DFT results

diffusion Monte Carlo on cohesion (with LDA's fixed nodes) gives sodium carbodiimide (space group C2/m) a cohesive energy by diffusion Monte Carlo of 4.44 eV per atom. diffusion Monte Carlo on cohesion (with LDA's fixed nodes) predicts that KNOF₂ (space group Pnma) has a cohesive energy by diffusion Monte Carlo of 3.34 eV per atom. diffusion Monte Carlo on cohesion (with LDA's fixed nodes) predicts that the beryllium scandium nitride Be₃ScN₃ (space group P6₃/mmc) has a cohesive energy by diffusion Monte Carlo of 5.47 eV per atom. diffusion Monte Carlo on cohesion (with LDA's fixed nodes) predicts that trigonal elemental selenium has a cohesive energy by diffusion Monte Carlo of 2.47 eV per atom. Experiment gives it a cohesive energy of 56.7 kcal/mol. diffusion Monte Carlo on cohesion (with LDA's fixed nodes) predicts that the beryllium aluminum carbide Be₃Al₂C₃ (space group R3̄m) has a cohesive energy by diffusion Monte Carlo of 5.22 eV per atom.